## Sc6CoO12 (R-3)
SevenNet-l3i5 (machine-learned potential) results
softest optical mode frequency at q = 0 (negative if unstable): -224.9 cm⁻¹

## B3PAsSb (Imm2), under 3 GPa
DFT-PBEsol results
softest optical mode frequency at q = 0 (negative if unstable): 137.4 cm⁻¹
mean phonon thermal conductivity κph at a temperature of 300 K: 200.7 W m⁻¹ K⁻¹
Tr(κL)/3 at 300 K with zero isotopic mass variance: 241.1 W m⁻¹ K⁻¹